Computed values

Y2Ni4Al5 (space group No. 69)
functional: DFT-r2SCAN
resistivity times mean free path along worst axis: 23.7 ×10⁻¹⁶ Ω m²

MgTaCo2 (space group No. 123)
functional: DFT-HSE06
remark: doubtful; without LO-TO splitting
highest zone-center phonon: 269 cm⁻¹

HoFe4Al8 (space group No. 139), (100) face, terminated by HoAl4 over Al
functional: DFT-r2SCAN
work function: 4.26 eV

Cu(111) on Bi2O3(−101) (bismite structure)
functional: r2SCAN+rVV10
spacing: 1.76 Å

ZnBeGe2N4 (space group No. 82), conduction electrons
functional: HSE06 + spin-orbit coupling
Seebeck coefficient at 600 K (doping 1e+18 per cm³): -418 μV/K
Seebeck coefficient at 600 K (doping 1e+19 per cm³): -227 μV/K
Seebeck coefficient at 600 K (doping 1e+20 per cm³): -78 μV/K

PtCu2 (space group No. 189)
functional: r2SCAN+rVV10
volume: 13.1 Å³ per atom

Pd2AlSn4 (space group R-3m)
functional: DFT-r2SCAN
states at the Fermi level per eV per atom of its element (Pd 4d): 0.18
states at the Fermi level per eV per atom of its element (Al 3p): 0.19
states at the Fermi level per eV per atom of its element (Sn 5s): 0.10
states at the Fermi level per eV per atom of its element (Sn 5p): 0.34

Rb2SeCl6 (space group Fm-3m), electrons
functional: HSE06 + spin-orbit coupling
highest power factor over relaxation time (300 K): 12 ×10¹⁰ W/(m K² s)
highest power factor over relaxation time (600 K): 29 ×10¹⁰ W/(m K² s)
highest power factor over relaxation time (900 K): 42 ×10¹⁰ W/(m K² s)

ZrPtSe2Te2 (space group No. 156)
functional: r2SCAN+D3(BJ)
lowest optical phonon at the zone centre (negative if imaginary): 27.13 cm⁻¹

TaV3C2 (space group No. 74), (001) face
functional: r2SCAN+rVV10
work function: 3.72 eV

Ba2HgS3 (space group Pnma)
functional: r2SCAN+rVV10
gap slope with pressure: 48.4 meV/GPa
theoretical gap slope with log volume: -2.26 eV
theoretical least direct gap slope with log volume: -2.26 eV
hydrostatic bulk modulus: 46.8 GPa

Ga2Te5 (space group No. 36)
functional: r2SCAN+rVV10 and r2SCAN
largest shear thickness coupling k2: 21.1 %
largest clamped film e31f: 1.34 C/m²
largest harvesting figure: 3.6 GPa

ordered BaMg0.75Zn0.25 (space group No. 25)
functional: DFT-r2SCAN
plasma frequency: 2.29 eV
rms Fermi velocity: 3.21 ×10⁵ m/s
resistivity times mean free path: 33.1 ×10⁻¹⁶ Ω m²
lowest plasma frequency: 1.25 eV
highest plasma frequency: 2.92 eV
resistivity times mean free path along best axis: 20.4 ×10⁻¹⁶ Ω m²

SrMgF4 (space group P21/c)
functional: DFT-r2SCAN
field gradient Vzz (Sr): 6.73 ×10²¹ V/m²
field gradient's asymmetry (Sr): 0.46
quadrupole coupling size (Sr): 49.7 MHz
highest NQR line (Sr): 8.13 MHz
field gradient Vzz (Mg): 0.43 ×10²¹ V/m²
field gradient's asymmetry (Mg): 0.28

HfIr3 (space group No. 221)
functional: G0W0@r2SCAN
lifetime of electrons at 2 eV by G0W0: 7.7 fs
inelastic mean free path of electrons at 2 eV by G0W0: 3.3 nm
inelastic mean free path of electrons at 5 eV by G0W0: 2.6 nm
lifetime of holes at 2 eV by G0W0: 4.7 fs
inelastic mean free path of holes at 2 eV by G0W0: 1.8 nm

ZrMnPt2 (space group No. 123), neutral zirconium monovacancy, 32-atom cell
functional: r2SCAN+rVV10
density of states within about 0.4 eV of the Fermi level: 0.481 states/eV per atom
spin polarisation near the Fermi level: -65.22 %
net spin moment of the cell: 27.57 μB
largest spin moment on one atom: 3.940 μB

NaH(100) (Fm-3m) grown on PbTiO3(100) (Pm-3m)
functional: r2SCAN+rVV10 with HSE06 band edges
valence offset (film less substrate): -0.836 eV
conduction offset (film less substrate): 1.35 eV

K2CrPu3O12 (space group C2/m)
functional: DFT-r2SCAN
electron effective mass: 2.80 electron masses

CsPbI3 (space group No. 63)
functional: AM05
theoretical band gap: 2.32 eV

Ni5Ge (space group No. 65)
functional: DFT-r2SCAN
permittivity at 633 nm (ε1): -10
permittivity at 633 nm (ε2): 23

Li3CuB3O7 (space group No. 2)
functional: r2SCAN+U
volume: 9.6 Å³ per atom

Ba2AgSi3 (space group Fddd), Ga on Si's site, site 32h at 0.11 0.3 0.88, in the growth that favours it most
functional: r2SCAN with HSE06 band edges
formation energy with Fermi level in mid gap: 0.38 eV

Ti5Rh4In (space group P4/mmm)
functional: DFT-r2SCAN
log moment slope with log volume: 1.83
hydrostatic bulk modulus: 160 GPa

Cu2SnTe3 (space group No. 44), (031) face
functional: r2SCAN+rVV10
surface energy: 0.44 J/m²